Within PBEsol+DMFT, anti-CdI2-type Ti2O in P-3m1 (+2% uniaxial strain along [1-100]) is found to have an electronic heat capacity coefficient γ of 3.051 mJ/(mol K²).

tetragonal Ca4ScSn3 in I4/mcm, tetragonal was studied in DFT-r2SCAN, where its energy above hull equals 0.0 meV/atom, its cohesive energy equals 3.55 eV/atom, its states at Fermi level equals 0.18 per eV per atom, its unenhanced Sommerfeld coefficient equals 3.44 mJ/(mol K²), its density equals 3.99 g/cm³ and its formation energy with spin-orbit coupling equals -0.781 eV/atom.

Within DFT-PBEsol, cubic NiPd3In4 in Im-3m, cubic is found to have a mean linear thermal expansion coefficient at 300 K of 18.70 10⁻⁶/K, a mean Grüneisen parameter at 300 K of 3.183, a heat capacity at constant pressure at 300 K of 207.04 J/(mol K) and an entropy at 298.15 K of 348.40 J/(mol K).

ScFe2Ga2C in P4/mmm was studied in DFT-r2SCAN, where its energy above hull equals 140 meV/atom, its cohesive energy equals 4.64 eV/atom, its states at Fermi level equals 0.56 per eV per atom, its unenhanced Sommerfeld coefficient equals 7.98 mJ/(mol K²) and its density equals 6.40 g/cm³.